* AlTi2O5 (space group Cmcm): HSE06 volume of the conventional unit cell (Z = 4) 348.2 Å³
* Ba2YInAg2S2Se4 (space group C2/m): r2SCAN volume of the conventional unit cell (Z = 2) 618.2 Å³
* Mn4ZnO8 (space group C2/m): PBE volume of the conventional unit cell 295.2 Å³, number of atoms in the cell 26, volume per atom 11.35 Å³
* SrLi2InGe (space group I4mm): PET-OMAD-S (machine-learned potential) volume of the conventional unit cell 235.3 Å³, number of atoms in the cell 10
* Sr2BN2I (space group P63/mmc): r²SCAN+rVV10 volume of the conventional unit cell (12 atoms) 276.6 Å³
* SeO2 (space group P42/mbc): r²SCAN+D3 volume of the conventional unit cell 351.8 Å³, number of atoms in the cell 24
* UPS (space group I4/mmm): N12 volume of the conventional unit cell (12 atoms) 211.2 Å³
* MgEr (space group Pm-3m): MACE-MPA-0 (machine-learned potential) volume of the conventional unit cell (2 atoms) 53.31 Å³
* Pt2AuZn6 (space group C2/m): PBEsol volume of the conventional unit cell 255.6 Å³, number of atoms in the cell 18
* Li3CaMnN3 (space group R-3): r²SCAN+rVV10 volume of the conventional unit cell (hexagonal axes, Z = 6) 514.1 Å³, volume per atom 10.71 Å³
* LiBaPb2MgF9 (space group I4mm): HSE06 volume of the conventional unit cell (28 atoms) 382.5 Å³
* Y3Pd2Zn (space group P4/mmm): SG4 volume of the conventional unit cell (Z = 1) 126.8 Å³, volume per atom 21.14 Å³
* cubic CaSiO3 perovskite (space group Pm-3m): r2SCAN volume of the conventional unit cell (5 atoms) 45.55 Å³, volume per atom 9.110 Å³
* Pd2Cu3 (space group C2/m): AM05 volume of the conventional unit cell 126.1 Å³, number of atoms in the cell 10, volume per atom 12.61 Å³
* rhombohedral Bi2Se3: PBE+D3(BJ) volume of the conventional unit cell (hexagonal axes, Z = 3) 422.9 Å³
* InI (space group Fm-3m): r2SCAN volume of the conventional unit cell 339.3 Å³, number of formula units Z 4, volume per atom 42.41 Å³
* SmHoIn2O6 (space group Amm2): optB86b-vdW volume of the conventional unit cell (Z = 2) 254.2 Å³
* CsHgInCl6 (space group P312): r2SCAN volume of the conventional unit cell 311.2 Å³, number of atoms in the cell 9
* CoGa2Al6 (space group Immm): r2SCAN volume of the conventional unit cell (18 atoms) 305.1 Å³, volume per atom 16.95 Å³
* NiFe (space group R-3m): PET-OMat-S (machine-learned potential) volume of the conventional unit cell (hexagonal axes, Z = 3) 67.31 Å³
* SrPbS2 (space group P4/mmm): PBEsol volume of the conventional unit cell 104.6 Å³, number of formula units Z 1, volume per atom 26.15 Å³
* Co2WAl3 (space group P-4m2): PBEsol volume of the conventional unit cell 89.12 Å³, number of formula units Z 1, volume per atom 14.85 Å³
* SrMgZn (space group P4/nmm): HISS volume of the conventional unit cell 174.1 Å³, number of formula units Z 2, volume per atom 29.02 Å³
* TlCdBr3 (space group Pnma): r²SCAN+rVV10 volume of the conventional unit cell (Z = 4) 588.8 Å³
* B3N2P (space group I-4m2): PET-OMAD-S (machine-learned potential) volume of the conventional unit cell 90.84 Å³, number of atoms in the cell 12
* Sr2Mg2HfScPd4 (space group C222): PET-OMat-S (machine-learned potential) volume of the conventional unit cell (20 atoms) 467.1 Å³
* RhAsSe (space group P213): r²SCAN+rVV10 volume of the conventional unit cell 210.7 Å³, number of formula units Z 4
* MnFeCo3Ni3 (space group Pmmm): PET-OMat-S (machine-learned potential) volume of the conventional unit cell (Z = 1) 88.72 Å³
* ordered Rb0.75Na0.25O3 (space group I-42m): PBE volume of the conventional unit cell (32 atoms) 594.5 Å³, volume per atom 18.58 Å³
* Sc4O4I3Br (space group Cm): BEEF-vdW volume of the conventional unit cell (24 atoms) 561.2 Å³, volume per atom 23.38 Å³
* Rh3Ga (space group I4/mmm): PBEsol volume of the conventional unit cell 109.4 Å³, number of atoms in the cell 8
* CsAuBr2I (space group I4/mmm): r2SCAN volume of the conventional unit cell (20 atoms) 761.2 Å³